Computed values

rhombohedral MnZr$_{3}$Se$_{6}$ in R-3 by r2SCAN => bulk modulus 52 GPa
tetragonal Y$_{2}$Ti$_{2}$O$_{5}$Se$_{2}$ in I4/mmm by r2SCAN (remark: without LO-TO splitting) => highest-frequency Γ mode without LO–TO splitting 858 cm^-1
hexagonal ZrCuAuAl in P-6m2 by r2SCAN => E$_{form}$ -0.51 eV per atom
monoclinic Sr$_{2}$PtSnO$_{6}$ in P2$_{1}$/c, at 600 K by r2SCAN => phonon frequency below which 50% of the heat is carried for a grain size of 100 nm 71 cm^-1, phonon frequency below which 90% of the heat is carried for a grain size of 100 nm 559 cm^-1
monoclinic KLi$_{2}$(OH)$_{3}$ in P2$_{1}$/m, (10-1) face, top layer H, then KH by r2SCAN+rVV10 => position of filled surface states above the valence band edge 0.22 eV, mean tensile surface stress (τ$_{11}$ + τ$_{22}$)/2 0.2 N/m
monoclinic Ca$_{2}$AgGaN in P2$_{1}$/m by r2SCAN => V$_{zz}$(N) 3.22 ×10²¹ V/m², N-site field-gradient asymmetry parameter 0.05, size of the N NMR quadrupolar coupling C$_{Q}$ 1.59 MHz, highest ν$_{NQR}$(N) 1.21 MHz
orthorhombic Ba$_{2}$ScInS$_{5}$ in Cmc2$_{1}$, at 300 K by r2SCAN+rVV10 => lattice thermal conductivity along the a axis 3.3 W/m-K, lattice thermal conductivity along [010] 1.3 W/m-K, κ$_{L}$ along c 1.9 W/m-K
Ag2Hg2Te3O12 in P21/c by HSE06 => computed smallest valence-to-conduction band separation at the same k-point 1.60 eV, computed SOC-corrected band gap 1.55 eV, computed direct band gap with SOC 1.55 eV
ZrTaNb6 in Amm2 by r2SCAN => average volume per atom 18.6 Å3/atom
monoclinic Cs$_{2}$NaTiF$_{6}$ in C2/m by r2SCAN+U => mean Bader basin volume V$_{Bader}$ of Cs 32.3 Å³, mean Bader basin volume V$_{Bader}$ of Na 8.2 Å³, mean Bader basin volume V$_{Bader}$ of Ti 7.9 Å³, mean Bader basin volume V$_{Bader}$ of F 15.3 Å³
tetragonal Tl$_{6}$SI$_{4}$ in P4/mnc by r2SCAN+rVV10 => ratio of bulk modulus to shear modulus 1.48, v$_{l}$ 2.02 km s⁻¹, transverse acoustic velocity 1.20 km s⁻¹, average sound speed v$_{avg}$ 1.33 km s⁻¹, Debye temperature (Θ$_{D}$) 120 K, κ$_{min}$ 0.22 W/m-K
tetragonal FePtInO$_{6}$ in P4$_{2}$nm by r2SCAN+U => bulk modulus 182 GPa
tetragonal Fe$_{3}$P (triiron phosphide) in I-4 by r2SCAN => average volume per atom 11.4 Å3/atom
orthorhombic ordered Ga$_{0.5}$Al$_{0.5}$N in Pmc2$_{1}$ by r2SCAN => bandgap pressure coefficient α$_{P}$ 39.1 meV/GPa, computed band gap volume deformation potential -7.98 eV, computed dE_g^dir/d ln V -7.98 eV, incompressibility K 204 GPa [measured: Ga0.5Al0.5N (alloy, P63mc): pressure slope of the gap = 40 meV/GPa]
ScIr4Ge2 in P42/mnm by r2SCAN => absorptive part ε$_{2}$ of the interband dielectric function averaged from 800 to 2500 nm 28
trigonal VFeRu in P-3m1 by r2SCAN => average volume per atom 13.0 Å3/atom